orthorhombic TiNd2O5
functional: r2SCAN
maximum phonon frequency: 868 cm⁻¹
highest LO phonon frequency at Γ: 868 cm⁻¹
average phonon frequency ⟨ω⟩: 336 cm⁻¹
Debye temperature ΘD based on the mean phonon frequency ⟨ω⟩: 645 K
maximum phonon gap: 66 cm⁻¹
zero-point energy: 62.5 meV per atom

CuAlW2O8 (C2/c)
functional: PBEsol
me*: 1.51 m_0

monoclinic strontium dioxide (C2/c)
functional: r2SCAN
rms atomic displacement of strontium per Cartesian direction at 298 K: 0.086 Å
rms atomic displacement of oxygen per Cartesian direction at 298 K: 0.103 Å

rhombohedral cobalt chromium gallium oxide Co2CrGaO6 (R3), (0001) biaxial strain, ε = -1.6%
functional: vdW-DF-C09
net magnetic moment μ: 0.30 Bohr magnetons per atom

monoclinic Sr2Ba3Si2N6 (C2/c), n-type carriers
functional: r²SCAN+SOC
Seebeck coefficient S at T = 600 K and doping concentration 1e+18 cm⁻³: -503 uV/K
Seebeck coefficient S at T = 600 K and doping concentration 1e+19 cm⁻³: -307 uV/K
Seebeck coefficient S at T = 600 K and doping concentration 1e+20 cm⁻³: -130 uV/K
Seebeck coefficient S at T = 600 K and doping concentration 1e+21 cm⁻³: -48 uV/K

trigonal MgSc4B4ON2 (P3m1)
functional: r2SCAN
net magnetic moment μ: 0.00 Bohr magnetons per atom

tetragonal intermetallic Au2CoSn (P4/mmm)
functional: TM
remark: doubtful: it relaxed to a cell whose proportions differ from the given one's by over 8%
computed Eg: 0.00 eV

orthorhombic yttrium iron silicide Y2FeSi4 (Amm2)
functional: r2SCAN
largest on-site spin moment (sphere-integrated): 1.48 Bohr magnetons

monoclinic intermetallic NiAl2 (C2/m), (100) biaxial strain, ε = +1.5%
functional: PET-MAD-S 1.6 (machine-learned potential)
strain energy per atom: 4.429 meV per atom
direction-averaged in-plane stress σip (positive for tension): 3.385 GPa

orthorhombic barium lanthanum silver sulfide BaLaAgS3 (Pnma)
functional: r²SCAN+rVV10
C44: 36.7 GPa
C55: 16.6 GPa
C66: 29.2 GPa

tetragonal intermetallic La4Mg3Ni (P4/mmm)
functional: r2SCAN
net magnetic moment μ: 0.00 Bohr magnetons per atom

Y5PdSe4 (C2/m)
functional: r2SCAN
CIE L*: 65
a* coordinate in CIELAB color space: 12
colour coordinate b*: 19
CIELAB chroma: 22